derived from diffusion Monte Carlo on cohesion (with LDA's fixed nodes) and from the RPA on formation and cohesion (on r2SCAN's orbitals) predicts that Ba$_{8}$As$_{5}$H (C2) has a cohesive energy missed by the RPA of 0.15 eV/atom.
derived from diffusion Monte Carlo on cohesion (with LDA's fixed nodes) and from the RPA on formation and cohesion (on r2SCAN's orbitals) predicts that high-temperature barium metasilicate has a cohesive energy missed by the RPA of 0.24 eV/atom.